DFT results

r2SCAN+rVV10 predicts that a CuAl (001)/tetragonal barium titanate (100) junction (remark: this method failed a lab check: work of separation) has an interface separation energy of 2.32 J/m².

r²SCAN predicts that Ba2PdPtGa6 (R-3m) has a shear elastic modulus of 39.5 GPa, a Young's modulus E of 101 GPa, a negative ratio of transverse to axial strain of 0.27, a D_calc of 7.37 g cm⁻³, a hydrostatic bulk modulus of 73.8 GPa and a universal anisotropy factor A_U of 1.2.

HSE06 gives C14H14N4S4 (C2/c) a theoretical band-gap energy of 4.25 eV.

PBEsol gives Ag₈Pd (No. 139) a lowest optical-branch frequency at the BZ center (negative for an imaginary mode) of 100.4 1/cm.

r²SCAN predicts that CuV₃ (No. 65) has a ħω_max of 42 meV.

r²SCAN predicts that Ba2PbOsO6 (P-1) has an average volume of barium atoms by Bader partitioning of 23.6 Å^3, an average volume of lead atoms by Bader partitioning of 19.3 Å^3, an average volume of osmium atoms by Bader partitioning of 10.1 Å^3 and an average volume of oxygen atoms by Bader partitioning of 13.7 Å^3.

r2SCAN+rVV10 predicts that PaCuCsTe₄ (No. 11) has a Cs 5p orbital occupancy per atom of 6.0, a centre of gravity of the occupied Cs 5p states with respect to the Fermi energy of -9.16 eV, a Cu 3d orbital occupancy per atom of 9.7, a centre of gravity of the occupied Cu 3d states with respect to the Fermi energy of -2.95 eV, a Pa 6d orbital occupancy per atom of 2.9 and a Pa 5f orbital occupancy per atom of 1.8.

r2SCAN+DMFT at 600 K predicts that Mo₂Sr₂O₇ (No. 160) (double counting: following, bands: r2scan, kelvin: 600) has a magnetic-ion PDOS normalized to the total DOS at the poorer DMFT gap edge (0 when the gap is absent or determined by a wide band) of 0.00 %.